Formula & Symmetry & Theory & Result \\
\hline
SrCdO₂ (strontium cadmium oxide) & P4/mmm, #123 & DFT-PBEsol & conventional cell volume (4 atoms) 59.79 Å³ \\
AgAlS2 & P3m1 & DFT-PBEsol & unit cell volume (4 atoms) 71.64 Å³ \\
In7AlN8 & Amm2 & PET-MAD-S 1.6 (machine-learned potential) & conventional cell volume 475.2 Å³; number of atoms in the cell 32 \\
intermetallic La₄Ni₃Ir & P3̄m1, #164 & DFT (r2SCAN) & cell volume V 426.4 Å³; number of atoms in the cell 16 \\
Zn₃(BO₃)(PO₄) & Pna2₁, #33 & DFT (r2SCAN) & unit cell volume (Z = 4) 507.4 Å³ \\
PbSeO₄ & C2/c, #15 & revPBE & conventional cell volume 421.4 Å³; number of formula units Z 4; volume per atom 17.56 Å³ \\
MgO (magnesium oxide) & P6₃mc, #186 & TPSS & volume of the unit cell (Z = 6) 145.0 Å³; volume per atom 12.08 Å³ \\
K₆YbI₈ (potassium ytterbium iodide) & Fm3̄m, #225 & r2SCAN+rVV10 & cell volume 2689 Å³; number of formula units Z 4 \\
CSi₂ & Imm2, #44 & PET-MAD-S 1.6 (machine-learned potential) & cell volume V (Z = 4) 153.2 Å³ \\
TaTi₂C₃ (tantalum titanium carbide) & Immm, #71 & MACE-MPA-0 (machine-learned potential) & volume of the conventional unit cell (Z = 2) 126.2 Å³; volume per atom 10.51 Å³ \\
Ga₅AlP₂As₄ & Pmm2, #25 & DFT-PBEsol & cell volume (Z = 1) 261.8 Å³ \\
PbBi2Nb2O9 & Cmc21 & DFT (r2SCAN) & unit cell volume 789.0 Å³; number of formula units Z 4 \\
Zr₄In₂BO & P3̄m1, #164 & DFT-PBEsol & cell volume V (8 atoms) 145.2 Å³ \\
SrLa₃Cr₂Ru₂O₁₂ & P1, #1 & DFT (r2SCAN) & cell volume V (20 atoms) 241.2 Å³; volume per atom 12.06 Å³ \\
Zn4CdS4Se & I-4 & Stillinger-Weber (force field) & unit cell volume 430.3 Å³; number of formula units Z 2; volume per atom 21.52 Å³ \\
Ba₄YRe₂O₁₂ (barium yttrium rhenium oxide) & R3̄m, #166 & DFT (r2SCAN) & cell volume V (hexagonal axes) 831.1 Å³; number of atoms in the cell 57 \\